With r2SCAN+rVV10, we obtain for Pb3Sn3Se4S2 in P1 a unit-cell volume (12 atoms) of 336.4 Å³. Calculations on Cu3AsSe2S2 in Pmn21 with DFT-r2SCAN yield a unit-cell volume (16 atoms) of 314.2 Å³. With DFT-r2SCAN, we obtain for Ti2AgNiAl2 in P-6m2 a unit-cell volume of 90.76 Å³ and a number of atoms in the cell of 6. Calculations on Ce2AsO2 in Pnma with DFT-r2SCAN yield a unit-cell volume (20 atoms) of 370.0 Å³ and a volume per atom of 18.50 Å³. Calculations on KLaHfTiO6 in F-43m with WC yield a unit-cell volume (40 atoms) of 506.6 Å³. With DFT-r2SCAN, we obtain for ThCo2Be3Al6 in P6/mmm a unit-cell volume of 175.8 Å³, a number of formula units Z of 1 and a volume per atom of 14.65 Å³. Calculations on Sr2ScBiO6 in Fm-3m with HSEsol yield a unit-cell volume (Z = 4) of 545.2 Å³. With DFT-r2SCAN, we obtain for Hf2Pt3 in I4/mmm a unit-cell volume of 176.2 Å³ and a number of atoms in the cell of 10.